Calculated properties

ordered Ti2In0.5Al0.5N (space group P-6m2, #187) by r2SCAN meta-GGA => plasma energy ħω_p 3.46 eV, rms band velocity at the Fermi level 3.52 ×10⁵ m/s, product of electrical resistivity ρ and carrier mean free path λ 16.3 ×10⁻¹⁶ Ω m², plasma frequency along the direction where it is lowest 2.78 eV, ħω_p (max) 3.75 eV, ρ × λ (best axis) 15.0 ×10⁻¹⁶ Ω m²
intermetallic BaLaIr (space group P3m1, #156) by DFT (PBEsol) => formation enthalpy -0.33 eV per atom